DFT results

RuTaK2O6 (Fm-3m) by GGA-PBEsol (remark: not the ground state) -> near-Fermi-level density of states (DOS, window half-width ≈ 0.2 eV) 0.445 states/eV per atom, electron spin polarization in an energy window around E_F 22.29 %, maximum atom-resolved spin moment 0.829 μ_B
AlTaSi (P3112) by SCAN -> near-Fermi-level density of states (DOS, window half-width ≈ 0.2 eV) 0.416 states/eV per atom
CuRuMo (I4mm), on the lattice of TaRuCu by r2SCAN-L -> near-Fermi-level density of states (DOS, window half-width ≈ 0.2 eV) 1.224 states/eV per atom, mean carrier speed at the Fermi energy 2.072 10⁵ m/s
Hf2Zr2N3 (I4/mmm) by HSE -> near-Fermi-level density of states (DOS, window half-width ≈ 0.2 eV) 0.356 states/eV per atom
InTi2LuC (P4/mmm), on the lattice of ScTi2InC by r²SCAN -> near-Fermi-level density of states (DOS, window half-width ≈ 0.2 eV) 0.602 states/eV per atom
Cu3AsS4 (P-43m) by SCAN -> near-Fermi-level density of states (DOS, window half-width ≈ 0.2 eV) 0.286 states/eV per atom
MoSi3C4 (P3m1) by GGA-PBEsol -> near-Fermi-level density of states (DOS, window half-width ≈ 0.2 eV) 0.171 states/eV per atom, Hill shear modulus 142.4 GPa, VRH Young's modulus 352.7 GPa, C11 444.0 GPa, C12 135.8 GPa, C13 87.99 GPa
CuAl (P6/mmm), -1.2% uniaxial strain along [1-100] by DFT-LDA -> near-Fermi-level density of states (DOS, window half-width ≈ 0.2 eV) 0.293 states/eV per atom, strain energy 0.944 meV/atom, σ (uniaxial, tension positive) -1.786 GPa
PtAu2 (C2/m), -2.4% uniaxial strain along [100] by HSE -> near-Fermi-level density of states (DOS, window half-width ≈ 0.2 eV) 0.321 states/eV per atom, σ (uniaxial, tension positive) -0.663 GPa
Ru2MnTa (P4/mmm) by r²SCAN -> near-Fermi-level density of states (DOS, window half-width ≈ 0.2 eV) 0.454 states/eV per atom, mean carrier speed at the Fermi energy 3.763 10⁵ m/s, electron spin polarization in an energy window around E_F 65.19 %, maximum atom-resolved spin moment 3.783 μ_B
AlNbZrC (P63mc) by GGA-PBEsol -> near-Fermi-level density of states (DOS, window half-width ≈ 0.2 eV) 0.326 states/eV per atom, Hill shear modulus 108.1 GPa, VRH Young's modulus 264.3 GPa, C11 304.8 GPa, C12 88.55 GPa, C13 97.02 GPa
Cu3V2Ti2 (P3m1) by HSE -> near-Fermi-level density of states (DOS, window half-width ≈ 0.2 eV) 0.750 states/eV per atom
Sc2In2N (R-3m) by HSE -> near-Fermi-level density of states (DOS, window half-width ≈ 0.2 eV) 0.459 states/eV per atom
Al3ZnSc2 (R-3m) by SCAN -> near-Fermi-level density of states (DOS, window half-width ≈ 0.2 eV) 0.658 states/eV per atom
CuRhTi (C2/c) by HSE -> near-Fermi-level density of states (DOS, window half-width ≈ 0.2 eV) 0.301 states/eV per atom
dihafnium nitride (P42/mnm) by rev-vdW-DF2 -> near-Fermi-level density of states (DOS, window half-width ≈ 0.2 eV) 0.419 states/eV per atom
W4Rh (I4/m) by rev-vdW-DF2 -> near-Fermi-level density of states (DOS, window half-width ≈ 0.2 eV) 1.050 states/eV per atom
NiCoZr2 (P21/m), +0.5% biaxial strain in the (001) plane by r²SCAN -> near-Fermi-level density of states (DOS, window half-width ≈ 0.2 eV) 0.816 states/eV per atom, strain energy 0.387 meV/atom, average of the two in-plane principal stresses (tension taken as positive) 0.730 GPa
TiCoSi (P4/nmm), at 5 GPa by BEEF-vdW -> near-Fermi-level density of states (DOS, window half-width ≈ 0.2 eV) 0.831 states/eV per atom
SnNbHf(001) (I4/mmm), 7.6 Å film by BEEF-vdW -> near-Fermi-level density of states (DOS, window half-width ≈ 0.2 eV) 0.619 states/eV per atom
CuZnBa2 (P4/mmm), on the lattice of Ba2AuCu by rev-vdW-DF2 -> near-Fermi-level density of states (DOS, window half-width ≈ 0.2 eV) 1.091 states/eV per atom
MnW3Ta2 (R-3m) by PBEsol+SOC -> near-Fermi-level density of states (DOS, window half-width ≈ 0.2 eV) 1.077 states/eV per atom, maximum atom-resolved spin moment 0.983 μ_B, largest orbital moment magnitude on any atom 0.081 μ_B
MgScAu2 (Fm-3m) by GGA-PBEsol -> near-Fermi-level density of states (DOS, window half-width ≈ 0.2 eV) 0.502 states/eV per atom, mean carrier speed at the Fermi energy 7.368 10⁵ m/s, ħω_p (directional average) 6.527 eV, direction-averaged resistivity scaling figure of merit (ρ_0λ) 9.274 10⁻¹⁶ Ω m²
AgPS(100) (Pnma), 5.9 Å film by optB88-vdW -> near-Fermi-level density of states (DOS, window half-width ≈ 0.2 eV) 0.073 states/eV per atom